| Crystal | Symmetry | System | Functional | Remark | Result |
|---|---|---|---|---|---|
| CrNiRb2Se4 | Fddd | - | r2SCAN+rVV10 | - | field gradient Vzz (Se) -18.4 ×10²¹ V/m²; field gradient's asymmetry (Se) 0.49 |
| Cr3(P2O7)2 | P-1 | - | r2SCAN+U | - | mean Bader charge (Cr) 1.86 e; mean Bader charge (P) 3.90 e; mean Bader charge (O) -1.51 e |
| MgZn3O4 | P-4m2 | +3% biaxial strain in the (001) plane | PBEsol | - | energy relative to the unstrained cell 5.723 meV/atom; mean in-plane stress, positive in tension 2.532 GPa |
| Pt5Se6Te4 | P-3m1 | - | rVV10 | - | bulk modulus 57 GPa |
| Cd2GeSiAs4 | I-4 | p-type carriers | HSE06 with spin–orbit coupling | - | highest power factor over relaxation time (with a coefficient of at least 100 microvolt per K, 300 K) 5.7 ×10¹⁰ W/(m K² s); highest power factor over relaxation time (with a coefficient of at least 100 microvolt per K, 600 K) 28 ×10¹⁰ W/(m K² s) |
| Mg2TiCo5B2 | P4/mbm | - | r2SCAN | - | nearest neighbours (Co–B) 2.02 Å; nearest neighbours (Ti–Co) 2.48 Å; nearest neighbours (Mg–B) 2.51 Å |
| CaSe2 | Pna21 | - | OFR2 | - | electron effective mass 0.49 m_e |
| ScRuNiSn | F-43m | - | PBEsol | - | formation energy -0.50 eV/atom |
| Pd3Ni | Pmm2 | - | r2SCAN with spin–orbit coupling | - | spin magnetisation 0.40 T |
| melt-quenched amorphous La20Al20O60 (at.%) | - | electrons trapped by the film itself, site-to-site average | HSE06 | this method missed its lab check; a learned potential made the glass; only 2 of 6 sites gave a value | vertical level above valence band (charge -1 to -2) 6.03 eV; vertical level below conduction band (charge -1 to -2) -0.76 eV |
| CdSbS2Br | C2/m | (101) surface, ending in S over S and Br, from the bulk band edges | HSE06 | - | surface ionization energy 6.69 eV |
| Al2MoTi3 | Cmmm | - | r2SCAN | - | shear modulus 68.9 GPa; Young's modulus 178 GPa |
| SnZn4Te5 | I4/mmm | - | r2SCAN | - | density 6.686 g/cm³; mean distance to the nearest neighbour 2.834 Å; lattice constant a 4.156 Å; lattice constant c 29.29 Å; mean distance from the Zn site to its 6 nearest neighbours 2.925 Å |
| GaS(100) | Pnnm | 10.4 Å thick | PET-MAD-S 1.6 (machine-learned potential) | - | surface energy 0.16 J/m2 |
| ReOF4 | C2/c | - | HSE06 | - | theoretical least direct gap 3.07 eV |
| CuAgLi2S2 | Ibam | - | r2SCAN | - | mean Bader basin volume (Li) 3.5 Å³; mean Bader basin volume (Ag) 20.1 Å³; mean Bader basin volume (Cu) 17.0 Å³; mean Bader basin volume (S) 28.7 Å³ |